formula, space group, case, method, remark, result
triclinic RaMnP2O7, "P-1, no. 2", -, r²SCAN+U, -, slope of Eg versus pressure 42.3 meV/GPa; theoretical band-gap deformation potential dE_g/d ln V -2.05 eV; theoretical logarithmic volume derivative of the minimum direct bandgap -2.18 eV; logarithmic volume derivative of the magnetic moment 0.01; K 48.5 GPa
orthorhombic La2Co5Ga4, "Fmmm, no. 69", -, DFT-r2SCAN, -, unscreened plasma frequency 2.37 eV; Fermi velocity vF (rms) 3.36 ×10⁵ m/s; electrical resistivity times electron MFP 31.9 ×10⁻¹⁶ Ω m²; smallest principal plasma frequency 2.21 eV; maximum plasma frequency 2.55 eV; resistivity–mean free path product along the best axis 28.7 ×10⁻¹⁶ Ω m²
orthorhombic Mg2TeO5, "Cmcm, no. 63", -, DFT-PBEsol, -, hole conductivity effective mass (directional harmonic mean) 2.373 m_0; polycrystalline P-wave velocity 6.917 km s⁻¹
CuMg2InS4, I-42m, Al on Mg's site, DD-RSH-CAM, further charges may be stable, E(+1/0) - E_VBM 3.28 eV; E_CBM - E(+1/0) 0.05 eV